First-principles data

r2SCAN gives Cd3Pb4S3Se4 (Cm) a unit cell volume of 723.1 Å³ and a number of atoms in the cell of 28.
PBEsol predicts that GaNaSiGeO6 (C2) has a unit cell volume of 441.4 Å³ and a number of atoms in the cell of 40.
LDA predicts that Li4GeS4 (Pnma) has a unit cell volume of 627.5 Å³ and a number of formula units Z of 4.
r2SCAN gives Li3Pd4Sb (I4/mmm) a unit cell volume of 230.4 Å³, a number of atoms in the cell of 16 and a volume per atom of 14.40 Å³.
r2SCAN gives Al3Ni2La5 (Cmcm) a unit cell volume (40 atoms) of 1023 Å³.
r2SCAN gives NiYSi (P-6m2) a unit cell volume (3 atoms) of 54.57 Å³.
LDA gives PtSeTe (P3m1) a unit cell volume of 64.05 Å³, a number of atoms in the cell of 3 and a volume per atom of 21.35 Å³.
r2SCAN predicts that Cd2Os2Ti3 (I4/mmm) has a unit cell volume of 234.4 Å³ and a number of atoms in the cell of 14.
GFN1-xTB (tight binding) gives NbSSe (P-6m2) a unit cell volume (12 atoms) of 195.2 Å³.
PBEsol gives SiSn (Pm) a unit cell volume of 213.9 Å³ and a number of formula units Z of 4.
r2SCAN0 predicts that geversite (platinum diantimonide) has a unit cell volume of 267.1 Å³, a number of formula units Z of 4 and a volume per atom of 22.26 Å³.
r2SCAN predicts that Mn5Te8 (P-3m1) has a unit cell volume of 349.1 Å³, a number of formula units Z of 1 and a volume per atom of 26.85 Å³.
r2SCAN predicts that metallic silver has a unit cell volume (4 atoms) of 69.15 Å³.
PET-OMAD-S (machine-learned potential) gives ZnCd2N2 (I4/mmm) a unit cell volume of 143.8 Å³ and a number of atoms in the cell of 10.
PET-OMat-S (machine-learned potential) predicts that ZrTiC2 (R-3m) has a unit cell volume (hexagonal axes, 12 atoms) of 139.7 Å³.
r2SCAN+D3(BJ)-ATM predicts that InGa2Al2N5 (Imm2) has a unit cell volume of 233.1 Å³ and a number of atoms in the cell of 20.
SevenNet-0 (machine-learned potential) predicts that Zr5Ni3 (P-4m2) has a unit cell volume of 143.4 Å³, a number of atoms in the cell of 8 and a volume per atom of 17.92 Å³.
PBE predicts that CaF2-type cobalt disilicide has a unit cell volume of 155.0 Å³ and a number of formula units Z of 4.
r2SCAN+rVV10 predicts that In2AuCuTe2Se2 (C2) has a unit cell volume (Z = 2) of 454.2 Å³.
PBE0 predicts that Ta2KRb3Cs2O8 (R3) has a unit cell volume (hexagonal axes, 144 atoms) of 3483 Å³.
r2SCAN predicts that hexagonal pentatitanium trisilicide has a unit cell volume (16 atoms) of 245.3 Å³.
PBEsol gives ReTiB3 (Cmcm) a unit cell volume (Z = 4) of 178.8 Å³ and a volume per atom of 8.940 Å³.
r2SCAN predicts that Ga2CdZnSr (C2) has a unit cell volume of 217.8 Å³, a number of formula units Z of 2 and a volume per atom of 21.78 Å³.
r2SCAN gives W2As3 (C2/m) a unit cell volume of 349.6 Å³ and a number of formula units Z of 4.